| compound | space group | case | method | remark | result |
|---|---|---|---|---|---|
| ordered zinc-blende InGaAs2 | - | H hopping between interstitial positions, charge state +1 | r2SCAN | - | migration energy E_m parallel to [0 1 0] 0.65 eV |
| wurtzite beryllium oxide | - | Cr hopping between interstitial positions, charge state 0, unpaired electrons: 4 | HSE06 | - | migration barrier for 3D percolation 1.78 eV |
| orthorhombic disilicon dinitride oxide | - | W hopping between interstitial positions, charge state +2, unpaired electrons: 2 | HSE06 | If the spin changes on the way, to 4 unpaired electrons, the barrier in r2SCAN could be as low as 0.76 eV; If the spin changes on the way, to 4 unpaired electrons, the barrier in HSE06 could be as low as 0.77 eV | E_mig along [0 0 1] 0.99 eV |
| ordered crystalline IGZO | - | Fe hopping between interstitial positions, charge state +3, unpaired electrons: 5 | HSE06 | this method missed its lab check | migration energy E_m parallel to [0 1 0] 1.17 eV |
| SrCu2O2 | I41/amd, No. 141 | Cu diffusion via vacancies, ion charge: 1, path: the easiest | HSE06 on a learned potential's paths | - | migration energy barrier 0.67 eV |
| rhombohedral lithium tantalate | - | S hopping between interstitial positions, charge state -2 | r2SCAN | In r2SCAN a form with the displaced host atom further from the guest, or the host further rearranged, lies up to 0.3 eV below the lowest compact form; The lowest form's or the saddle's largest moves, in the smaller cell and then in HSE06, add up to over 0.8 Å, so HSE06's value is less sure | E_mig along [1 -1 -1] 0.75 eV; upper limit of the migration energy for three-dimensional diffusion 1.05 eV |
| Mg5TeSe4 | I-4m2, No. 119 | Se diffusion via vacancies, ion charge: -2, path: the easiest | r²SCAN+rVV10 on a learned potential's paths | - | migration energy barrier 1.23 eV |
| GaAlO3 | R32, No. 155 | O diffusion via vacancies, ion charge: -2, path: the easiest | HSE06 on a learned potential's paths | - | migration energy barrier 1.60 eV |
| diamond-cubic carbon | - | Sb hopping between interstitial positions, charge state +1, unpaired electrons: 2 | HSE06 | The final single points moved r2SCAN's barrier by +0.16 eV, so it depends on the k-points, or on which electronic state a run finds; If the spin changes on the way, to 0 unpaired electrons, the barrier in r2SCAN could be as low as 5.20 eV; If the spin changes on the way, to 0 unpaired electrons, the barrier in HSE06 could be as low as 5.27 eV; In earlier runs, with structures that HSE06 relaxed itself, its barrier was 6.43 eV, so r2SCAN's may not suit this or the later methods | migration energy E_m for 3D transport 6.59 eV |
| zinc-blende cadmium telluride | - | F hopping between interstitial positions, charge state -1 | HSE06 | - | migration barrier for 3D percolation 0.90 eV |
| GeO2 | P3121 | Pt migration by the interstitial mechanism, α-quartz, charge +2 | r2SCAN | - | E_mig along [0 0 1] 1.05 eV; upper limit of the migration energy for three-dimensional diffusion 1.80 eV |
| β-silicon nitride | - | Fe hopping between interstitial positions, charge state 0, unpaired electrons: 2 | RPA+ on r²SCAN's orbitals | this method missed its lab check | migration energy E_m parallel to [0 0 1] 0.47 eV |
| 2H-silver cobalt oxide | - | Ag diffusion via vacancies, ion charge: 1, path: the easiest | HSE06 on a learned potential's paths | - | migration energy barrier 0.64 eV |
| zinc-blende gallium phosphide | - | Sb hopping between interstitial positions, charge state +1 | HSE06 | - | migration barrier for 3D percolation 1.25 eV |
| SnGeTe2 | Pm, No. 6 | Sn diffusion via vacancies, ion charge: 2, path: the easiest | HSE06 on a learned potential's paths | - | migration energy barrier 1.60 eV |
| θ-alumina | - | K hopping between interstitial positions, charge state +1 | CCSD(T) embedded in RPA+ | this method missed its lab check | migration energy E_m parallel to [0 1 0] 0.77 eV |
| monoclinic hafnium oxide | - | Cu hopping between interstitial positions, charge state +2, unpaired electrons: 1 | HSE06 | - | migration barrier for 3D percolation 3.15 eV |
| orthorhombic barium metaniobate | C2221, No. 20 | O diffusion via vacancies, ion charge: -2, path: the easiest | r²SCAN on a learned potential's paths | - | migration energy barrier 1.49 eV |
| hexagonal lanthanum oxide | - | N hopping between interstitial positions, charge state +3 | r2SCAN | - | migration barrier within the (0 0 1) plane 0.56 eV; upper limit of the migration energy for three-dimensional diffusion 1.86 eV |
| Sr2CdTeO6 | P21/c, No. 14 | Sr diffusion via vacancies, ion charge: 2, path: the easiest | r²SCAN on a learned potential's paths | - | migration energy barrier 2.64 eV |
| SrGa4O7 | C2/c, No. 15 | Sr hopping between interstitial positions, ion charge: 2, path: the easiest | r²SCAN on a learned potential's paths | - | migration energy barrier 0.48 eV |
| wurtzite CdS | P63mc | Cd migration by the interstitial mechanism, charge: 2, path: the easiest | r²SCAN+rVV10 on a learned potential's paths | - | migration energy barrier 0.47 eV |